Simulation summary

crystal  space group  case  functional  remark  result
In2Li2SiS6  Cc  hole-type charge carriers  HSE06 + spin-orbit coupling  -  Seebeck coefficient at 300 K (doping 1e+18 per cm³) 565 μV/K; Seebeck coefficient at 300 K (doping 1e+19 per cm³) 371 μV/K; Seebeck coefficient at 300 K (doping 1e+20 per cm³) 200 μV/K; Seebeck coefficient at 300 K (doping 1e+21 per cm³) 76 μV/K
ErHCl  R-3m  electrons as charge carriers  HSE06 hybrid DFT  -  Seebeck coefficient at 300 K (doping 1e+18 per cm³) -22 μV/K; Seebeck coefficient at 300 K (doping 1e+19 per cm³) -22 μV/K; Seebeck coefficient at 300 K (doping 1e+20 per cm³) -23 μV/K; Seebeck coefficient at 300 K (doping 1e+21 per cm³) -22 μV/K
KNbO3 (potassium niobium oxide)  Amm2  hole-type charge carriers  HSE06 + spin-orbit coupling  -  Seebeck coefficient at 300 K (doping 1e+18 per cm³) 710 μV/K; Seebeck coefficient at 300 K (doping 1e+19 per cm³) 512 μV/K; Seebeck coefficient at 300 K (doping 1e+20 per cm³) 316 μV/K; Seebeck coefficient at 300 K (doping 1e+21 per cm³) 129 μV/K
Al2Te5 (aluminum telluride)  I4/m  hole-type charge carriers  HSE06 + spin-orbit coupling  -  Seebeck coefficient at 300 K (doping 1e+18 per cm³) 635 μV/K; Seebeck coefficient at 300 K (doping 1e+19 per cm³) 437 μV/K; Seebeck coefficient at 300 K (doping 1e+20 per cm³) 243 μV/K; Seebeck coefficient at 300 K (doping 1e+21 per cm³) 72 μV/K
SnSbBS4  P21  holes  HSE06 + spin-orbit coupling  -  Seebeck coefficient at 300 K (doping 1e+18 per cm³) 594 μV/K; Seebeck coefficient at 300 K (doping 1e+19 per cm³) 396 μV/K; Seebeck coefficient at 300 K (doping 1e+20 per cm³) 202 μV/K; Seebeck coefficient at 300 K (doping 1e+21 per cm³) 43 μV/K
Ho2O2(CN2)  P-3m1  electrons  HSE06 hybrid DFT  -  Seebeck coefficient at 300 K (doping 1e+18 per cm³) -452 μV/K; Seebeck coefficient at 300 K (doping 1e+19 per cm³) -259 μV/K; Seebeck coefficient at 300 K (doping 1e+20 per cm³) -98 μV/K; Seebeck coefficient at 300 K (doping 1e+21 per cm³) -26 μV/K
InGaN2 (indium gallium nitride)  I-42d  electrons as charge carriers  HSE06 + spin-orbit coupling  -  Seebeck coefficient at 300 K (doping 1e+18 per cm³) -233 μV/K; Seebeck coefficient at 300 K (doping 1e+19 per cm³) -82 μV/K; Seebeck coefficient at 300 K (doping 1e+20 per cm³) -23 μV/K
ZrGe2O6  C2/c  hole-type charge carriers  HSE06 + spin-orbit coupling  -  Seebeck coefficient at 300 K (doping 1e+18 per cm³) 704 μV/K; Seebeck coefficient at 300 K (doping 1e+19 per cm³) 506 μV/K; Seebeck coefficient at 300 K (doping 1e+20 per cm³) 309 μV/K; Seebeck coefficient at 300 K (doping 1e+21 per cm³) 124 μV/K
BaTi5O11 (barium titanium oxide)  P2_1/c  hole-type charge carriers  HSE06 hybrid DFT  -  Seebeck coefficient at 300 K (doping 1e+18 per cm³) 632 μV/K; Seebeck coefficient at 300 K (doping 1e+19 per cm³) 435 μV/K; Seebeck coefficient at 300 K (doping 1e+20 per cm³) 243 μV/K
Rb3Nb(O2)4  I-42m  electrons  HSE06 + spin-orbit coupling  -  Seebeck coefficient at 300 K (doping 1e+18 per cm³) -597 μV/K; Seebeck coefficient at 300 K (doping 1e+19 per cm³) -399 μV/K; Seebeck coefficient at 300 K (doping 1e+20 per cm³) -210 μV/K; Seebeck coefficient at 300 K (doping 1e+21 per cm³) -64 μV/K
Ca4MgSe5 (calcium magnesium selenide)  R-3m  electrons as charge carriers  HSE06 + spin-orbit coupling  -  Seebeck coefficient at 300 K (doping 1e+18 per cm³) -496 μV/K; Seebeck coefficient at 300 K (doping 1e+19 per cm³) -300 μV/K; Seebeck coefficient at 300 K (doping 1e+20 per cm³) -124 μV/K; Seebeck coefficient at 300 K (doping 1e+21 per cm³) -25 μV/K
Ba2LaAg5S6 (barium lanthanum silver sulfide)  C2/m  electrons as charge carriers  HSE06 + spin-orbit coupling  -  Seebeck coefficient at 300 K (doping 1e+18 per cm³) -468 μV/K; Seebeck coefficient at 300 K (doping 1e+19 per cm³) -274 μV/K; Seebeck coefficient at 300 K (doping 1e+20 per cm³) -105 μV/K; Seebeck coefficient at 300 K (doping 1e+21 per cm³) -16 μV/K
Be2SeS  P-4m2  electrons as charge carriers  HSE06 + spin-orbit coupling  -  Seebeck coefficient at 300 K (doping 1e+18 per cm³) -356 μV/K; Seebeck coefficient at 300 K (doping 1e+19 per cm³) -171 μV/K; Seebeck coefficient at 300 K (doping 1e+20 per cm³) -58 μV/K
ZrCu2TeSe2  C2/m  hole-type charge carriers  r2SCAN + spin-orbit coupling  The undoped crystal's own electrons and holes change the coefficient by 10 μV/K or more up to 10¹⁸ per cm³ at 300 K, up to 10¹⁹ at 600 K and up to 10²⁰ at 900 K, and the second set's often at heavier doping and lower temperature too. Those values hang on the gap, and on giving electrons and holes the same relaxation time. r2SCAN usually makes a gap too narrow. HSE06 gives these bands a gap of 0.57 eV  Seebeck coefficient at 300 K (doping 1e+18 per cm³) 368 μV/K; Seebeck coefficient at 300 K (doping 1e+19 per cm³) 227 μV/K; Seebeck coefficient at 300 K (doping 1e+20 per cm³) 66 μV/K
Mg5SeS4  I4/mmm  electrons  HSE06 + spin-orbit coupling  -  Seebeck coefficient at 300 K (doping 1e+18 per cm³) -448 μV/K; Seebeck coefficient at 300 K (doping 1e+19 per cm³) -254 μV/K; Seebeck coefficient at 300 K (doping 1e+20 per cm³) -87 μV/K; Seebeck coefficient at 300 K (doping 1e+21 per cm³) -23 μV/K
Y2MgPdO6 (yttrium magnesium palladium oxide)  P2_1/c  hole-type charge carriers  r2SCAN + spin-orbit coupling  -  Seebeck coefficient at 300 K (doping 1e+18 per cm³) 657 μV/K; Seebeck coefficient at 300 K (doping 1e+19 per cm³) 460 μV/K; Seebeck coefficient at 300 K (doping 1e+20 per cm³) 273 μV/K; Seebeck coefficient at 300 K (doping 1e+21 per cm³) 127 μV/K